Computed values

Formula & Symmetry & Method & Remark & Result \\
\hline
orthorhombic PdSnSb$_2$ & Cmmm, orthorhombic & r²SCAN & - & unit cell volume (8 atoms) 197.0 Å³ \\
orthorhombic In$_4$PAs$_2$Sb & Pmm2, orthorhombic & PET-OMat-S (machine-learned potential) & - & unit cell volume 243.2 Å³; number of formula units Z 1 \\
Li4CuNCl2 & Immm & GGA-PBEsol & - & unit cell volume 245.1 Å³; number of formula units Z 2; volume per atom 15.32 Å³ \\
tetragonal Pt$_5$InP & P4/mmm, tetragonal & PET-OMAD-S (machine-learned potential) & - & unit cell volume 108.6 Å³; number of atoms in the cell 7 \\
monoclinic CsBiGeS$_4$ & P2$_1$/c, monoclinic & GGA-PBEsol & - & volume of the conventional unit cell (Z = 4) 787.4 Å³; volume per atom 28.12 Å³ \\
defect chalcopyrite HgGa$_2$Se$_4$ & - & r2SCAN0 & - & volume of the conventional unit cell 361.5 Å³; number of formula units Z 2 \\
orthorhombic ordered Mg$_{0.2}$Hg$_{0.2}$Zn$_{0.6}$S & Imm2, orthorhombic & GGA-PBEsol & - & unit cell volume 420.5 Å³; number of atoms in the cell 20 \\
AgGaSeS & Cc & r²SCAN & - & unit cell volume 369.6 Å³; number of formula units Z 4 \\
monoclinic Si$_2$OSe$_3$ & C2/m, monoclinic & r2SCAN+D3(BJ) & - & conventional cell volume 578.3 Å³; number of atoms in the cell 24 \\
tetragonal Ta$_3$Pd$_2$Se & P4/nmm, tetragonal & r²SCAN & - & unit-cell volume 211.7 Å³; number of atoms in the cell 12 \\
Sr4Zr3O10 & Pbca & r²SCAN & - & unit cell volume 988.0 Å³; number of formula units Z 4 \\
orthorhombic TaWMo$_2$P$_4$ & Pmm2, orthorhombic & r²SCAN & - & cell volume 118.3 Å³; number of formula units Z 1 \\
rock-salt TiC & Fm-3m & AM05 & - & unit cell volume 79.29 Å³; number of atoms in the cell 8 \\
hexagonal In$_2$Bi$_3$Sb & P$\bar{6}$m2, hexagonal & GGA-PBEsol & doubtful: the k-mesh, or the interpolation on it, may be too coarse & volume of the unit cell (Z = 1) 174.4 Å³ \\
monoclinic Pd$_5$Zn & C2/m, monoclinic & HSE & - & volume of the unit cell 176.9 Å³; number of atoms in the cell 12; volume per atom 14.74 Å³ \\
orthorhombic SiTeS & I2$_1$2$_1$2$_1$, orthorhombic & GGA-PBEsol & - & volume of the unit cell (Z = 4) 327.7 Å³ \\